Computed values

crystal & space group & theory & result \\
\hline
Ti$_{6}$CBi & R$\bar{3}$m & DFT (r2SCAN) & energy above the hull (EAH) 54 meV per atom; E$_{coh}$ 5.07 eV atom⁻¹; DOS(E$_{F}$) 0.47 per eV per atom; γ$_{bare}$ 8.80 mJ/(mol K²); ρ$_{calc}$ 6.28 g/cm3; formation energy E$_{f}$ calculated with spin–orbit coupling (SOC) -0.308 eV atom⁻¹ \\
Zr$_{4}$C$_{2}$As & Cmcm & DFT (r2SCAN) & energy above the hull (EAH) 42 meV per atom; E$_{coh}$ 6.88 eV atom⁻¹; DOS(E$_{F}$) 0.29 per eV per atom; γ$_{bare}$ 4.76 mJ/(mol K²); ρ$_{calc}$ 6.76 g/cm3 \\
Rb$_{2}$AgHg$_{2}$Cl$_{8}$ & C2/m & r2SCAN+rVV10 & S$_{vib}$(50 K) 122 J/(mol K); S$_{vib}$(100 K) 264 J/(mol K); S$_{vib}$(200 K) 454 J/(mol K); S$_{vib}$(298 K) 575 J/(mol K); S$_{vib}$(600 K) 796 J/(mol K); S$_{vib}$(1000 K) 961 J/(mol K) \\
MgRu$_{3}$B$_{4}$ & Cmcm & DFT (r2SCAN) & energy above the hull (EAH) 17 meV per atom; E$_{coh}$ 6.01 eV atom⁻¹; DOS(E$_{F}$) 0.37 per eV per atom; γ$_{bare}$ 7.04 mJ/(mol K²); ρ$_{calc}$ 7.47 g/cm3 \\